DFT results

[rev-vdW-DF2] BiRuTe in P2_1/c, monoclinic: atomic volume = 23.7 Å³/atom
[r²SCAN] Mg8Ir2In in Cm, monoclinic: CIELAB lightness = 82, a* = 2, CIELAB b* (+ yellow, − blue) = -3, chroma C* = 3
[PET-OMAD-S (machine-learned potential)] MgCd5ZnTe7 in R3m, rhombohedral, +1% uniaxial strain along [11-20]: E(ε) − E(0) = 0.367 meV atom⁻¹, uniaxial stress (tension positive) = 0.365 GPa
[r2SCAN+rVV10] Tl2Ac2PaS6 in C2/m, monoclinic: formation energy = -1.73 eV/atom
[r2SCAN+rVV10] La2ZnSb in Amm2, orthorhombic: ωp = 2.20 eV, root mean square (RMS) electron velocity on the Fermi surface = 2.63 ×10⁵ m/s, ρλ = 30.0 ×10⁻¹⁶ Ω m², min. plasma freq. = 1.44 eV, largest principal value of ωp = 3.14 eV, product of bulk resistivity and mean free path (ρ0λ) along the optimal axis = 16.4 ×10⁻¹⁶ Ω m²
[r2SCAN+SOC] hafnium zirconate in I4_1/a, tetragonal, holes: Seebeck coefficient at 300 K and a carrier concentration of 1e+18 cm⁻³ = 783 μV K⁻¹, Seebeck coefficient at 300 K and a carrier concentration of 1e+19 cm⁻³ = 584 μV K⁻¹, Seebeck coefficient at 300 K and a carrier concentration of 1e+20 cm⁻³ = 387 μV K⁻¹, Seebeck coefficient at 300 K and a carrier concentration of 1e+21 cm⁻³ = 198 μV K⁻¹
[DFT-LDA] Ir2GaGe in Pmc2_1, orthorhombic, 1 + 1 superlattice: density of electronic states g(E) within roughly 0.4 eV on either side of the Fermi level = 0.346 states/eV per atom
[r2SCAN shifted to the HSE06 gap] Ca2MgGe2O7 in P-421m: absorption threshold for vertical transitions at α = 1 μm⁻¹ = 5.52 eV, calculated offset of the absorption onset above the band gap = 0.13 eV, absorption threshold for vertical transitions at α = 10 μm⁻¹ = 6.05 eV, linear absorption coefficient (direct transitions, 589 nm) = 0.00 per μm, ideal solar cell efficiency η (thickness L = 0.5 μm, direct absorption) = 0.0 %
[r²SCAN] Sc2FeAl3 in R-3m, rhombohedral: ρ × λ (worst axis) = 13.8 ×10⁻¹⁶ Ω m², transport spin polarization = 24 %
[SCAN] Pt5InGe in P4/mmm, tetragonal (remark: doubtful: it includes the strain energy of another functional's geometry): formation energy = -0.50 eV/atom
[r²SCAN] SrAu5Al in I-4m2, tetragonal: Sr 4d projected DOS at the Fermi level (states/eV per Sr atom) = 0.51, Au 5d projected DOS at the Fermi level (states/eV per Au atom) = 0.072, Al 3p projected DOS at the Fermi level (states/eV per Al atom) = 0.40
[r²SCAN] Pd5Si in Cmcm, orthorhombic: calculated electronic band gap = 0.00 eV